| Formula | Symmetry | Theory | Result |
|---|---|---|---|
| Cd2SnGeN4 | Pmn21 | HSE06 hybrid DFT | total magnetic moment per formula unit 0.00 μB |
| Co₂Fe₃ | P4/mmm, No. 123 | r2SCAN meta-GGA | net magnetic moment 12.13 μB/formula unit |
| CdO₆Sb₂ | P6₃/mcm, No. 193 | DFT (PBEsol) | magnetic moment 0.00 μB/formula unit |
| GdGeNaO₄ | Pnma, No. 62 | r2SCAN meta-GGA | magnetic moment per formula unit 0.00 μB |